Computed values

Compound, Space group, Functional, Depth of the other spin channel's band edge below the valence band maximum [eV], Opposite-spin conduction band edge above the CBM [eV]
EuSn2I6, "R-3m, rhombohedral", r²SCAN+rVV10, 1.80, 0.00